DFT results

1. tetragonal FeCo4Al5 (#123): r2SCAN vibrational entropy S_vib at T = 50 K 5 J/(mol K), vibrational entropy S_vib at T = 100 K 36 J/(mol K), vibrational entropy S_vib at T = 200 K 130 J/(mol K), vibrational entropy S_vib at T = 298 K 209 J/(mol K), vibrational entropy S_vib at T = 600 K 369 J/(mol K), vibrational entropy S_vib at T = 1000 K 493 J/(mol K)
2. monoclinic Sr2Ag(PO4)2 (#12): r2SCAN vibrational entropy S_vib at T = 50 K 25 J/(mol K), vibrational entropy S_vib at T = 100 K 82 J/(mol K), vibrational entropy S_vib at T = 200 K 186 J/(mol K), vibrational entropy S_vib at T = 298 K 269 J/(mol K), vibrational entropy S_vib at T = 600 K 451 J/(mol K), vibrational entropy S_vib at T = 1000 K 604 J/(mol K)
3. orthorhombic RbPd2F5 (#74): r2SCAN vibrational entropy S_vib at T = 50 K 36.0 J/(mol K), vibrational entropy S_vib at T = 100 K 91.2 J/(mol K), vibrational entropy S_vib at T = 200 K 181.6 J/(mol K), vibrational entropy S_vib at T = 298 K 247.2 J/(mol K), vibrational entropy S_vib at T = 600 K 376.8 J/(mol K), vibrational entropy S_vib at T = 1000 K 476.8 J/(mol K)
4. tetragonal ordered CuIn0.5Al0.5Te2 (#121): r2SCAN+rVV10 vibrational entropy S_vib at T = 50 K 26.8 J/(mol K), vibrational entropy S_vib at T = 100 K 66.4 J/(mol K), vibrational entropy S_vib at T = 200 K 123.2 J/(mol K), vibrational entropy S_vib at T = 298 K 160.0 J/(mol K), vibrational entropy S_vib at T = 600 K 228.0 J/(mol K), vibrational entropy S_vib at T = 1000 K 278.8 J/(mol K)
5. orthorhombic NiPt5 (#65): r2SCAN vibrational entropy S_vib at T = 50 K 30.6 J/(mol K), vibrational entropy S_vib at T = 100 K 91.2 J/(mol K), vibrational entropy S_vib at T = 200 K 180.0 J/(mol K), vibrational entropy S_vib at T = 298 K 236.4 J/(mol K), vibrational entropy S_vib at T = 600 K 339.0 J/(mol K), vibrational entropy S_vib at T = 1000 K 415.2 J/(mol K)
6. orthorhombic BPSe4 (#23): r2SCAN+rVV10 vibrational entropy S_vib at T = 50 K 33.6 J/(mol K), vibrational entropy S_vib at T = 100 K 77.4 J/(mol K), vibrational entropy S_vib at T = 200 K 142.8 J/(mol K), vibrational entropy S_vib at T = 298 K 190.2 J/(mol K), vibrational entropy S_vib at T = 600 K 285.6 J/(mol K), vibrational entropy S_vib at T = 1000 K 359.4 J/(mol K)
7. K2LiBO3 (C2): r2SCAN vibrational entropy S_vib at T = 50 K 14.7 J/(mol K), vibrational entropy S_vib at T = 100 K 47.6 J/(mol K), vibrational entropy S_vib at T = 200 K 106.4 J/(mol K), vibrational entropy S_vib at T = 298 K 151.9 J/(mol K), vibrational entropy S_vib at T = 600 K 251.3 J/(mol K), vibrational entropy S_vib at T = 1000 K 333.9 J/(mol K)
8. triclinic CoMoO3(SeO3)·H2O (#2): r2SCAN+U vibrational entropy S_vib at T = 50 K 16 J/(mol K), vibrational entropy S_vib at T = 100 K 56 J/(mol K), vibrational entropy S_vib at T = 200 K 140 J/(mol K), vibrational entropy S_vib at T = 298 K 212 J/(mol K), vibrational entropy S_vib at T = 600 K 372 J/(mol K), vibrational entropy S_vib at T = 1000 K 506 J/(mol K)
9. orthorhombic Sr2MnHfS5 (#36): r2SCAN vibrational entropy S_vib at T = 50 K 35.1 J/(mol K), vibrational entropy S_vib at T = 100 K 102.6 J/(mol K), vibrational entropy S_vib at T = 200 K 216.0 J/(mol K), vibrational entropy S_vib at T = 298 K 296.1 J/(mol K), vibrational entropy S_vib at T = 600 K 446.4 J/(mol K), vibrational entropy S_vib at T = 1000 K 559.8 J/(mol K)
10. AgGeSiP3 (Cm): r2SCAN vibrational entropy S_vib at T = 50 K 18.0 J/(mol K), vibrational entropy S_vib at T = 100 K 51.6 J/(mol K), vibrational entropy S_vib at T = 200 K 113.4 J/(mol K), vibrational entropy S_vib at T = 298 K 161.4 J/(mol K), vibrational entropy S_vib at T = 600 K 258.0 J/(mol K), vibrational entropy S_vib at T = 1000 K 332.4 J/(mol K)
11. rhombohedral lanthanum cobalt manganite (La2CoMnO6): r2SCAN+U vibrational entropy S_vib at T = 50 K 16 J/(mol K), vibrational entropy S_vib at T = 100 K 57 J/(mol K), vibrational entropy S_vib at T = 200 K 144 J/(mol K), vibrational entropy S_vib at T = 298 K 217 J/(mol K), vibrational entropy S_vib at T = 600 K 372 J/(mol K), vibrational entropy S_vib at T = 1000 K 494 J/(mol K)
12. monoclinic ordered W0.25Mo0.75 (#10): r2SCAN vibrational entropy S_vib at T = 50 K 1.4 J/(mol K), vibrational entropy S_vib at T = 100 K 7.6 J/(mol K), vibrational entropy S_vib at T = 200 K 20.2 J/(mol K), vibrational entropy S_vib at T = 298 K 29.2 J/(mol K), vibrational entropy S_vib at T = 600 K 45.9 J/(mol K), vibrational entropy S_vib at T = 1000 K 58.5 J/(mol K)